First-principles data

r²SCAN + spin-orbit coupling run on MnMo2O8 (P-1) finished: magnetic anisotropy constant = 0.088 MJ/m³, magnetic anisotropy energy = 0.076 meV per magnetic atom
r²SCAN + spin-orbit coupling run on La1 Mn1 Ni4 (Cmmm) finished: magnetic anisotropy constant = 0.54 MJ/m³, magnetic anisotropy energy = 0.30 meV per magnetic atom, magnetic anisotropy field = 2.1 T, magnetic hardness parameter = 1.28, bound on the energy product = 83 kJ/m³, spin magnetisation = 0.64 T
r²SCAN + spin-orbit coupling run on TiMn2Rh3 (P4/mmm) finished: magnetic anisotropy constant = -2.58 MJ/m³, magnetic anisotropy energy = -0.69 meV per magnetic atom
r²SCAN + spin-orbit coupling run on TlSr2RuO6 (C2/m) finished: magnetic anisotropy constant = 0.087 MJ/m³, magnetic anisotropy energy = 0.074 meV per magnetic atom
r²SCAN + spin-orbit coupling run on Co1 Pt9 Sc2 (P4/mmm) finished: magnetic anisotropy constant = 1.74 MJ/m³, magnetic anisotropy energy = 2.0 meV per magnetic atom
r²SCAN + spin-orbit coupling run on YTiMnSi2 (I-4m2) finished: magnetic anisotropy constant = 0.16 MJ/m³, magnetic anisotropy energy = 0.089 meV per magnetic atom, magnetic anisotropy field = 1.8 T, magnetic hardness parameter = 1.98, bound on the energy product = 10 kJ/m³, spin magnetisation = 0.23 T
r²SCAN + spin-orbit coupling run on L21 Fe2MnGe finished: magnetic anisotropy constant = -1.77 MJ/m³, magnetic anisotropy energy = -0.18 meV per magnetic atom
r²SCAN + spin-orbit coupling run on Cu1 Fe1 Mn2 N1 (P4/mmm) finished: magnetic anisotropy constant = -1.05 MJ/m³, magnetic anisotropy energy = -0.13 meV per magnetic atom, spin magnetisation = 1.93 T
r²SCAN + spin-orbit coupling run on Mn2WGe (Pmmm) finished: magnetic anisotropy constant = 5.88 MJ/m³, magnetic anisotropy energy = 1.0 meV per magnetic atom
r²SCAN + spin-orbit coupling run on Ba2Mn2S5 (P4/mmm) finished: magnetic anisotropy constant = 0.078 MJ/m³, magnetic anisotropy energy = 0.053 meV per magnetic atom
r²SCAN + spin-orbit coupling run on Mn1 Mo3 Zr2 (R-3m) finished: magnetic anisotropy constant = 1.42 MJ/m³, magnetic anisotropy energy = 0.95 meV per magnetic atom
r²SCAN + spin-orbit coupling run on Rh1 Ru1 V2 (Amm2) finished: magnetic anisotropy constant = 0.092 MJ/m³
r²SCAN + spin-orbit coupling run on CsMnGe2Br8 (P-1) finished: magnetic anisotropy constant = 0.15 MJ/m³, magnetic anisotropy energy = 0.37 meV per magnetic atom, spin magnetisation = 0.12 T
r²SCAN + spin-orbit coupling run on Cu1 Mn1 S3 Sr1 (P21/m) finished: magnetic anisotropy constant = 0.070 MJ/m³
r²SCAN + spin-orbit coupling run on Mn3 Pd3 Pt2 (Cmmm) finished: magnetic anisotropy constant = 1.90 MJ/m³, magnetic anisotropy energy = 0.47 meV per magnetic atom, magnetic anisotropy field = 11 T, magnetic hardness parameter = 3.70, bound on the energy product = 35 kJ/m³, spin magnetisation = 0.42 T
r²SCAN + spin-orbit coupling run on Mn2 P1 Pt8 (P4/mmm) finished: magnetic anisotropy constant = -0.71 MJ/m³, magnetic anisotropy energy = -0.37 meV per magnetic atom, spin magnetisation = 0.67 T